Simulation summary

Crystal	Space group	Case	Functional	Lowest optical phonon frequency at Γ (imaginary shown as negative) [cm⁻¹]
TiRhAg2	I4/mmm	at 4.5 GPa	HSE06 hybrid DFT	-44.12